{"formula": "substitutional C on the Si site at the GaP/Si(001) interface", "case": "1.69×10¹⁴ per cm²", "xc": "r2SCAN", "dopant segregation energy (interface minus Si bulk) [eV]": -0.36, "change in ΔEv and ΔEc (GaP − Si) [eV]": 0.03}
{"formula": "F as an interstitial at the interface of C54-TiSi2(010) on Si(001)", "case": "1.35×10¹⁴ per cm²", "xc": "r2SCAN", "remark": "another sort of site lies lower; the contact is strongly strained; an idealized interface; this method failed its lab check", "dopant segregation energy (interface minus Si bulk) [eV]": -1.57, "energy change on moving the dopant from bulk C54-phase TiSi2 to the interface [eV]": -2.14, "energy cost of moving the dopant from bulk silicon into bulk C54-phase TiSi2 [eV]": 0.57}